Computed values

- samarium silver uranium oxide SmAgUO5 (space group #129): r2SCAN (remark: 4f moments left out) net magnetic moment μ 0.00 μB/atom
- C15H11NO3S (space group P-1): r2SCAN+rVV10 closest C–H contact distance 1.08 Å, closest C–O contact distance 1.21 Å, C–C nearest-neighbor distance 1.38 Å, closest C–N contact distance 1.41 Å, closest N–S contact distance 1.71 Å